Calculated properties

[r2SCAN meta-GGA] Mg7Ga (I4/mmm): unscreened plasma frequency = 6.96 eV, Fermi-surface rms average of v_F = 10.7 ×10⁵ m/s, product of resistivity and mean free path = 11.2 ×10⁻¹⁶ Ω m², lowest plasma frequency ω_p = 6.27 eV, largest principal plasma frequency = 7.29 eV, resistivity × MFP along the best axis = 10.2 ×10⁻¹⁶ Ω m²
[r2SCAN meta-GGA] Hf3TiN4 (R-3m) (remark: metallic, and in good metals electrons carry most of the heat): carrier thermal conductivity at room temperature according to the Wiedemann–Franz law = 32 W m⁻¹ K⁻¹, ratio of bulk modulus to shear modulus = 1.59, speed of sound (longitudinal) = 6.54 km s⁻¹, shear sound velocity = 3.83 km s⁻¹, v_m = 4.24 km s⁻¹, Debye temperature = 566 K, minimum lattice thermal conductivity κ_min = 1.6 W m⁻¹ K⁻¹
[r2SCAN meta-GGA] Na2SrV4O12 (P4/nbm): valence-band separation E_v1 − E_v2 = 0.00 eV
[r2SCAN meta-GGA] Mg3IrPd2 (P4/mmm): C11 = 156 GPa, C12 = 113 GPa, C13 = 90.1 GPa, C33 = 182 GPa, C44 = 70.8 GPa, C66 = 79.2 GPa
[r²SCAN+rVV10] C10H16N6O4S (P-1): valence-band separation E_v1 − E_v2 = 0.46 eV
[r²SCAN+rVV10] OsCl2F2 (Cmmm): ratio of bulk modulus to shear modulus = 1.56, speed of sound (longitudinal) = 3.01 km s⁻¹, shear sound velocity = 1.77 km s⁻¹, v_m = 1.96 km s⁻¹, Debye temperature = 225 K, minimum lattice thermal conductivity κ_min = 0.54 W m⁻¹ K⁻¹
[HISS] Pd6AgAu3In2 (Cm): theoretical bandgap = 0.00 eV
[DFT (PBEsol)] MoCu2Au2 (P-3m1): lowest optical phonon frequency at Γ (imaginary shown as negative) = 30.34 cm^-1
[r²SCAN+rVV10] cubic La2Hf2O7(110)/fcc Au(111) interface (remark: this method missed its lab check): static dielectric constant κ of the film's parent bulk crystal perpendicular to the interface = 24.9, electronic contribution to the film material's bulk dielectric constant along the normal = 4.33
[r2SCAN meta-GGA] InAl3P4 (P-43m), In 3d core level, reference: indium, in space group 139: electron binding energy with the valence band edge E_v taken as zero = 443.44 eV, core-electron binding energy shift (ΔCEBE) = -0.46 eV, initial-state BE shift = -1.13 eV, core-hole screening contribution to the binding energy shift = 0.66 eV
[r²SCAN with HSE06 band edges] B2CS (I-42d), N on C's site, in the growth that favours it most: defect formation energy at the valence band maximum (q = +1) = 0.71 eV, defect formation energy at the valence band maximum (q = 0) = 2.86 eV, defect formation energy at the valence band maximum (q = -1) = 5.74 eV
[r2SCAN meta-GGA] SrPt3In3 (Pmmn): ΔH_f = -0.75 eV per atom